r2SCAN+rVV10 with HSE06 band edges predicts that a S vacancy in S1 Sr3 Te2 in I4/mmm (remark: further charges may be stable) has a PL band width W(300 K) for electron capture by the +2 state of 0.37 eV. r2SCAN with HSE06 band edges predicts that O on P's site in BeCdGe2P4 in I-4 has a PL band width W(300 K) for electron capture by the 0 state of 0.40 eV.